According to HSE06+SOC, electron transport in ZrGeTe₃Se (Cmc2₁, No. 36) has a Seebeck coefficient at 600 K (doping 1e+18 per cm³) of -594 μV/K, a Seebeck coefficient at 600 K (doping 1e+19 per cm³) of -398 μV/K, a Seebeck coefficient at 600 K (doping 1e+20 per cm³) of -210 μV/K and a Seebeck coefficient at 600 K (doping 1e+21 per cm³) of -60 μV/K. At the r²SCAN+rVV10 level, ordered SnTe₀.₂Se₀.₈(110) (I4, No. 79) (top layer a half layer of SnTe, then SnSe) shows a surface energy of 0.38 J/m². According to r²SCAN+rVV10, K₂In₃Cl₈ (C2/m, No. 12) has an electrons per atom (filled shells, K 3p) of 6.0, a band centre from the Fermi level (filled shells, K 3p) of -14.04 eV, an electrons per atom (filled shells, In 5s) of 1.2, a band centre from the Fermi level (filled shells, In 5s) of -5.17 eV, an electrons per atom (filled shells, In 5p) of 1.2 and an electrons per atom (filled shells, Cl 3p) of 5.5. At the r²SCAN+rVV10 level, CuZn(110) bonded to VN(110) shows a work of separation of 2.74 J/m², a work of adhesion (at most twice the metal's surface energy) of 2.74 J/m², a contact angle of 46 degrees and a spacing of 2.06 Å. At the PBEsol+D3(BJ) level, ordered In₀.₂Ga₀.₈P₀.₈Sb₀.₂ (R3m, No. 160) (remark: doubtful: it includes the strain energy of another functional's geometry) shows a formation energy of -0.21 eV per atom. According to r²SCAN+rVV10, Ca₇Bi₃O₂ (Cmmm, No. 65) has a formation energy of -1.70 eV per atom. At the PBEsol level, Sc₄TlAl (P6̄m2, No. 187) (remark: the magnetic order is undecided) shows a largest atomic moment of 0.16 μB, a magnetisation of 0.07 T, a size of the spin polarisation at Fermi level of 26 % and a lead of parallel spins over the best other order of 1 meV per magnetic atom. According to r²SCAN, Ba₂ScGaO₅ (Imma, No. 74) has a bulk over shear modulus of 1.84, a longitudinal sound speed of 5.92 km/s, a transverse sound speed of 3.32 km/s, a mean sound speed of 3.70 km/s, a Debye temperature of 444 K and a minimum lattice thermal conductivity of 1.1 W/(m K). At the r²SCAN level, Sr₂Pd₃AuGa₄ (P4̄m2, No. 115) shows a permittivity at 633 nm (ε1) of -14 and a permittivity at 633 nm (ε2) of 11. At the r²SCAN+rVV10 level, MgHg2CdTe4 (I-42m) shows a bulk modulus of 42 GPa. At the rMS-RPBEl level, ScZn₃ (P6₃/mmc, No. 194) shows a density of states within about 0.2 eV of the Fermi level of 0.452 states/eV per atom. According to r²SCAN+rVV10, the AgGaS₂(101)/CuGaSe₂(101) heterojunction (remark: not checked against measurements) has a valence offset (film less substrate) of -0.93 eV and a conduction offset (film less substrate) of 0.07 eV. At the HSE06 level, Sc2GaAl3 (R-3m) shows a volume of 17.8 Å³ per atom. At the HSE06 level, the C_Si–O_N pair in β-Si₃N₄ shows a metastable transition level above valence band (-4/-5) of 5.14 eV, a metastable transition level below conduction band (-4/-5) of 0.64 eV, a metastable transition level above valence band (-5/-6) of 5.66 eV and a metastable transition level below conduction band (-5/-6) of 0.12 eV. At the r²SCAN level, PbFCl-type NdSeF shows a mean longitudinal polar phonon of 34 meV. According to PBEsol, Au5Ni4 (I4/mmm) has a magnetic moment of 0.11 μB per atom. According to r²SCAN, CaIrGe2 (Immm) has a plasma frequency of 3.29 eV, a rms Fermi velocity of 3.93 ×10⁵ m/s, a resistivity times mean free path of 19.8 ×10⁻¹⁶ Ω m², a lowest plasma frequency of 1.70 eV, a highest plasma frequency of 4.49 eV and a resistivity times mean free path along best axis of 12.3 ×10⁻¹⁶ Ω m². At the r²SCAN level, Fe₂CoB₂ (P4/mbm, No. 127) shows a formation energy of -0.23 eV per atom. According to r²SCAN+SOC, Fe₄Co₈Al₃Si (R3̄m, No. 166) has a magnetic anisotropy constant of -0.015 MJ/m³, a magnetic anisotropy energy of -0.0014 meV per magnetic atom and a spin magnetisation of 1.36 T. According to r²SCAN, MgS (R3m) has a shear modulus of 21.1 GPa, a Young's modulus of 56.5 GPa, a Poisson ratio of 0.34, a density of 2.06 g/cm³, a hydrostatic bulk modulus of 59.8 GPa and a universal anisotropy index of 0.15. Experimentally, MgS (Fm-3m) has a density of 2.68 g/cm³ (pycnometry) and a bulk modulus of 78.9 GPa. At the r²SCAN level, TiNi₂Ga₅ (I4/mmm, No. 139) shows a mean Bader basin volume (Ti) of 11.1 Å³, a mean Bader basin volume (Ni) of 12.2 Å³ and a mean Bader basin volume (Ga) of 14.8 Å³. At the r²SCAN+SOC level, holes in Hg2ZnS3 (Cmc21) (remark: The undoped crystal's own electrons and holes change the coefficient by 10 μV/K or more up to 10¹⁸ per cm³ at 600 K and up to 10¹⁹ at 900 K, and the second set's often at heavier doping and lower temperature too. Those values, of which some even have their sign reversed, hang on the gap, and on giving electrons and holes the same relaxation time. r2SCAN usually makes a gap too narrow. HSE06 gives these bands a gap of 1.25 eV) shows a highest power factor over relaxation time (300 K) of 8.1 ×10¹⁰ W/(m K² s), a highest power factor over relaxation time (600 K) of 27 ×10¹⁰ W/(m K² s) and a highest power factor over relaxation time (900 K) of 46 ×10¹⁰ W/(m K² s). At the HSE06 level, Y₄Cu₄O₄SSe₃ (P4mm, No. 99) shows a computed smallest direct gap of 2.667 eV. According to r²SCAN, CaAg3Zn8 (P3m1) has a permittivity at 633 nm (ε1) of -14 and a permittivity at 633 nm (ε2) of 25. At the r²SCAN level, the 193Ir Mössbauer spectrum of Zr4Co3Ir (Pmmm) shows an isomer shift against Ir metal (Ir) of 1.97 mm/s. At the r²SCAN+rVV10 with HSE06 band edges level, the Mg₂Ge(110)/Cu₂GeS₃(010) heterojunction shows a valence offset (film less substrate) of 0.70 eV and a conduction offset (film less substrate) of -0.11 eV. At the revPBE level, Sr2PbO4-type Cd₂SnO₄ shows a computed band gap of 0.41 eV. According to r²SCAN, Ca₂Ir₂ZnSn₃ (Cm, No. 8) has a nearest neighbours (Ir–Zn) of 2.65 Å, a nearest neighbours (Ir–Sn) of 2.67 Å and a nearest neighbours (Ca–Ir) of 2.94 Å. At the r²SCAN+rVV10 level, Bi₀.₃₉Zr₀.₂₄Ba₀.₁Te₀.₂₇O₁.₇₀₅ glass (remark: a learned potential made the glass) shows a density of 6.449 g/cm³, a Young's modulus of 46.708 GPa, a mean coordination of the cations of 5.212, a mean bond length of 2.240 Å and a formation energy of -2.029 eV/atom. According to r²SCAN+rVV10, ordered GaSe₀.₅S₀.₅(0001) (P3̄m1, No. 164) (top layer S, then Ga) has an outer atoms move out from slab middle (S) of 0.00 Å. At the r²SCAN+rVV10 level, BiIn₃S₄ (Cc, No. 9) shows a bulk modulus of 37 GPa. According to r²SCAN+rVV10, C₆H₁₃Cl₂NO (P1̄, No. 2) has a formation energy of -0.30 eV per atom.